formula & space group & functional & result \\
\hline
Pb2GeSi5 & Cm & PET-MAD-S 1.6 (machine-learned potential) & volume of the unit cell 398.5 Å³; number of atoms in the cell 16; volume per atom 24.91 Å³ \\
EuGe2-type CaSi2 & P-3m1 & DFT (r2SCAN) & cell volume 64.60 Å³; number of atoms in the cell 3 \\
LaSc2BO6 & R32 & SevenNet-l3i5 (machine-learned potential) & unit cell volume (hexagonal axes, Z = 3) 364.3 Å³; volume per atom 12.14 Å³ \\
Pb4MgTeSe4 & I4/m & DFT (r2SCAN) & unit-cell volume (Z = 2) 579.8 Å³ \\
C2N2S2 & C2/c & r2SCAN+D4 & unit cell volume (Z = 4) 458.2 Å³; volume per atom 19.09 Å³ \\
FrLiHgTe2 & I-4m2 & DFT (r2SCAN) & cell volume V 351.6 Å³; number of formula units Z 2 \\
Ba3Sc4O9 & R-3 & DFT (r2SCAN) & unit-cell volume (hexagonal axes) 691.2 Å³; number of formula units Z 3 \\
CaBiO2Cl & Amm2 & r2SCAN+rVV10 & volume of the conventional unit cell 194.6 Å³; number of formula units Z 2 \\